Simulation summary

[r2SCAN+rVV10] Mg₂Al₂Se₃S₂ in P3̄m1: shear modulus G = 23.6 GPa, tensile modulus = 59.5 GPa, lateral contraction ratio ν = 0.26, ρ_calc = 3.39 g/cm3, hydrostatic bulk modulus = 38.1 GPa, universal elastic anisotropy index = 1.6
[r2SCAN+rVV10] TlTbMgBr₆ in P3̄1c: formation energy per atom = -1.7 eV atom⁻¹
[r2SCAN+rVV10] P4/nmm PrSF(001) on F-43m GaAs(100): ideal work of separation (W_sep) = 1.01 J/m2, shortest nearest-neighbour distance across the interface = 2.62 angstrom, interface dipole Δ = -0.194 eV
[r2SCAN] (010) La₂Fe₂Al₂C surface in C2/m, d_slab = 6.3 Å: density of states within about 0.2 eV of the Fermi energy = 1.001 states/eV per atom
[HSE06] Sb in place of Si at the interface of Ti5Si3(10-11) on Si(001), 1.69×10¹⁴ per cm² (remark: the contact is strongly strained; an idealized interface; the same calculation in r2SCAN failed its lab check): E(Si site, interior of Si) − E(main interface site) = 0.71 eV, ΔE (substituting for Si in Si atomic layer 3, relative to the main interface site) = 0.02 eV, energy difference ΔE for Si-site substitution in the first Si atomic layer, measured from the main interface site = 0.00 eV, substitutional impurity energy on the silicon site in the bulk region of Ti₅Si₃, referenced to the principal interface site = 0.48 eV
[r2SCAN] In6GaN7 in I-4m2, Al substituting for In (site 3 of 3), 8.33% Al: calculated max. energy gap near EF = 0.292 eV, calculated E_LUMO − E_HOMO = 0.292 eV
[HSE06] Y₂MgSe₄ in Fd3̄m, Li_Mg center (remark: further charges may be stable): (-/0) charge transition level above the VBM = 0.09 eV, (-/0) charge transition level below the CBM = 2.07 eV
[r2SCAN+U] RbLi₂CeI₆ in R3: principal component of the electric field gradient at the rubidium site = 1.71 ×10²¹ V/m², asymmetry parameter η of the Rb EFG tensor = 0.00, magnitude of the Rb quadrupole coupling constant = 5.51 MHz, highest nuclear quadrupole resonance frequency of rubidium = 2.75 MHz
[BEEF-vdW] L12 CrPt3 in Pm-3m: density of states within about 0.2 eV of the Fermi energy = 1.202 states/eV per atom, average electron speed at the Fermi level = 3.234 10⁵ m/s, spin polarization around the Fermi energy = 54.55 %, largest local magnetic moment (spin contribution) = 2.741 Bohr magnetons; vs experimental value: ordered moment 2.22 μB (for Cr, 300 K, ordered alloy)
[r2SCAN] SrVN₂ in P4/nmm: bulk modulus B = 130 GPa
[r2SCAN] LiN in Immm: Drude plasma frequency = 3.8 eV, rms Fermi velocity √⟨v_F²⟩ = 0.53 ×10⁶ m/s, ħω_ln = 37 meV, coupling-weighted RMS phonon energy = 51 meV, product λ⟨ω²⟩ of electron-phonon coupling strength and mean-square phonon energy = 750 meV², phonon energy ħω where cumulative λ(ω) reaches λ/2 = 35 meV
[r2SCAN+rVV10] silver aluminum telluride in I4̄2d: rms displacement of Ag along c at 298 K = 0.174 angstrom, rms vibrational amplitude of silver in a direction perpendicular to c at 298 K = 0.170 angstrom, rms displacement of Al along c at 298 K = 0.118 angstrom, rms vibrational amplitude of aluminum in a direction perpendicular to c at 298 K = 0.120 angstrom, rms displacement of Te along c at 298 K = 0.130 angstrom, rms vibrational amplitude of tellurium in a direction perpendicular to c at 298 K = 0.121 angstrom
[r2SCAN] Hf₂Mn in C2/m: plasma frequency = 2.29 eV, rms band velocity at the Fermi level = 2.35 ×10⁵ m/s, interconnect figure of merit ρλ = 24.4 ×10⁻¹⁶ Ω m², minimum plasma frequency = 1.09 eV, maximum Drude plasma frequency = 3.41 eV, resistivity × MFP along the best axis = 11.9 ×10⁻¹⁶ Ω m²
[r2SCAN] Y₂Pt₄GaSn₃ in P4̄m2: unscreened Drude plasma energy = 4.72 eV, lowest principal unscreened plasma frequency = 3.51 eV, energy of the lowest plasmon mode = 14.17 eV, localized surface plasmon resonance quality factor −ε1/ε2 at 633 nm = 0.20, solar absorptivity of the opaque material = 42 %, fraction of daylight transmitted by a 10-nm-thick film = 38 %
[r2SCAN] FeNi12Al3 in P4/mmm: partial DOS of Fe 3d states at EF per eV and Fe atom = 0.23, partial DOS of Ni 3d states at EF per eV and Ni atom = 0.51, partial DOS of Al 3p states at EF per eV and Al atom = 0.14
[r2SCAN+U] Fe₇Ti₅O₁₈ in P1: C45 = 8.4 GPa, C46 = 3.6 GPa, C56 = 3.2 GPa
[r2SCAN] La₂(CN₂)NCl in Cmmm: r2SCAN-BTE κl ∥ a at room temperature = 2.43 W/(m K), lattice thermal conductivity along the b axis at room temperature (BTE, r2SCAN) = 2.63 W/(m K), c-axis lattice thermal conductivity at room temperature from the Boltzmann transport equation with r2SCAN = 5.97 W/(m K), thermal-conductivity-weighted median phonon mean free path at room temperature from r2SCAN BTE calculations = 15.0 nm, average LTC at room temperature excluding isotope scattering, from r2SCAN Boltzmann transport calculations = 3.70 W/(m K), r2SCAN BTE 4ph share of heat-carrying phonon scattering at room temperature = 15.5 %
[r2SCAN] Sr₂CrPt₃As₄ in P4̄m2: average volume per atom = 20 Å³/atom
[HSE06 + SOC] ZrSnS₃ in Pnma, mobile electrons: Seebeck coefficient at 600 K and a carrier concentration of 1e+18 cm⁻³ = -657 μV K⁻¹, Seebeck coefficient at 600 K and a carrier concentration of 1e+19 cm⁻³ = -459 μV K⁻¹, Seebeck coefficient at 600 K and a carrier concentration of 1e+20 cm⁻³ = -262 μV K⁻¹, Seebeck coefficient at 600 K and a carrier concentration of 1e+21 cm⁻³ = -83 μV K⁻¹
[r2SCAN+rVV10] TiTaBi in P4/nmm: resistivity–mean free path product along the worst axis = 149 ×10⁻¹⁶ Ω m²
[r2SCAN+U] Tl2U3TaO12 in P-1: net magnetic moment μ = 0.1 μB per atom
[r2SCAN] MgZnS2 in P-4m2: C11 = 114 GPa, C12 = 32.8 GPa, C13 = 57.7 GPa, C33 = 91.7 GPa, C44 = 36.3 GPa, C66 = 14.7 GPa
[r2SCAN] ZrCuZnSn in Pmmm: CIELAB lightness L* = 75, CIE a* = -4, color parameter b* = 0.00, chroma C* = 4
[r2SCAN+rVV10] amorphous B65Na35 oxide (remark: a learned potential made the glass): optical dielectric constant = 2.27, εs = 6.01